Compound	Space group	Case	Theory	Longest distance from Hf to its first shell of neighbours [Å]	Strain normal to the (001) plane [%]
Ca2HfZrSbP3	Pm	+0.5% biaxial strain in the (001) plane	r2SCAN meta-GGA	2.887	-0.392